Simulation summary

Within r²SCAN, KPF6 in R-3, #148 is found to have a unit cell volume (hexagonal axes, Z = 3) of 310.6 Å³.

Within r²SCAN, Nb4B2SnAs in P-6m2, #187 is found to have a unit cell volume (8 atoms) of 125.5 Å³.

Within r²SCAN, Ca4AlTi3Si4O19F in P-1, #2 is found to have a conventional cell volume of 725.1 Å³ and a number of atoms in the cell of 64.

Within HSE06, LaNd2BiThO4Te in P4mm, #99 is found to have a volume of the unit cell (Z = 1) of 215.6 Å³.

Within HSE06, Sc3Cu2Hg in P4/mmm is found to have a cell volume V (6 atoms) of 112.4 Å³.

VFeSb in F-43m was studied in r²SCAN, where its unit-cell volume equals 201.4 Å³, its number of formula units Z equals 4 and its volume per atom equals 16.78 Å³.

Within HSE06, AgInSiSe4 in I-4 is found to have a unit cell volume of 367.6 Å³, a number of formula units Z of 2 and a volume per atom of 26.26 Å³.

Within PBEsol, CuAu-ordered Ga2PAs in P-4m2 is found to have a unit cell volume of 85.33 Å³ and a number of formula units Z of 1.

SnGeSe2 in Cm, #8 was studied in PBEsol, where its cell volume V equals 192.2 Å³ and its number of formula units Z equals 2.

Within LDA, Sn2SSe3 in P3m1 is found to have a volume of the conventional unit cell of 136.3 Å³ and a number of formula units Z of 1.

BeHg3S4 in P-43m, #215 was studied in HSEsol, where its cell volume V equals 174.6 Å³, its number of atoms in the cell equals 8 and its volume per atom equals 21.82 Å³.

Within PBEsol, elpasolite K2LiAlF6 is found to have a volume of the conventional unit cell of 480.1 Å³, a number of atoms in the cell of 40 and a volume per atom of 12.00 Å³.

Hf6NbRh5 in Immm, #71 was studied in r²SCAN, where its unit cell volume (24 atoms) equals 418.6 Å³ and its volume per atom equals 17.44 Å³.

RbK3S2 in P-4m2, #115 was studied in MACE-MPA-0 (machine-learned potential), where its cell volume equals 218.9 Å³ and its number of formula units Z equals 1.

SrNi2Ga5 in Immm was studied in HSE12s, where its cell volume equals 275.5 Å³, its number of atoms in the cell equals 16 and its volume per atom equals 17.22 Å³.

Ta4VGe3 in I4/mcm, #140 was studied in PBEsol, where its cell volume V (Z = 4) equals 499.0 Å³ and its volume per atom equals 15.59 Å³.

ScInTe3 in Cmc2_1, #36 was studied in r2SCAN+D3(BJ), where its volume of the unit cell (20 atoms) equals 661.4 Å³.

Within EAM (force field), Fe14CoNi in I4/mmm, #139 is found to have a cell volume (32 atoms) of 373.8 Å³.

Within optPBE-vdW, CaNiCu4 in P-6m2 is found to have a conventional cell volume (6 atoms) of 90.43 Å³ and a volume per atom of 15.07 Å³.

Within PBEsol, PtIrSi in F-43m is found to have a conventional cell volume of 177.9 Å³, a number of atoms in the cell of 12 and a volume per atom of 14.83 Å³.

Within r²SCAN, Ga5Sn2 in C2/m, #12 is found to have a volume of the conventional unit cell (14 atoms) of 304.4 Å³.

Zr3C2Bi2 in P-3m1 was studied in r²SCAN, where its unit cell volume equals 145.2 Å³ and its number of atoms in the cell equals 7.

TaTi2Ni2Si3 in Pm, #6 was studied in PBEsol, where its conventional cell volume equals 109.8 Å³ and its number of formula units Z equals 1.

Within PET-OMAD-S+D3(BJ) (machine-learned potential), ordered W0.5Mo0.5STe in Cm, #8 is found to have a conventional cell volume (12 atoms) of 240.5 Å³.

WOI2 in R-3, #148 was studied in r2SCAN+rVV10, where its unit cell volume (hexagonal axes) equals 2069 Å³, its number of atoms in the cell equals 72 and its volume per atom equals 28.73 Å³.

Cs3Nb5O14 in P31m, #157 was studied in r²SCAN, where its unit cell volume equals 425.3 Å³ and its number of formula units Z equals 1.

half-Heusler TiCoSb in F-43m was studied in PET-OMAD-S (machine-learned potential), where its volume of the conventional unit cell (Z = 4) equals 196.9 Å³ and its volume per atom equals 16.41 Å³.

NbMoCdC in P-3m1, #164 was studied in PET-OMAD-S (machine-learned potential), where its unit cell volume (Z = 2) equals 118.3 Å³.

Within r²SCAN, W in Im-3m, #229 is found to have a unit cell volume (2 atoms) of 31.41 Å³.

Within r²SCAN, RbMn4O8 in C2/m, #12 is found to have a unit cell volume of 281.8 Å³, a number of formula units Z of 2 and a volume per atom of 10.84 Å³.

Ca3GeN in Pm-3m, #221 was studied in r2SCANh, where its unit cell volume (Z = 1) equals 110.1 Å³.

AgNaIn2S4 in I-42m, #121 was studied in PBEsol, where its unit cell volume (Z = 2) equals 398.9 Å³.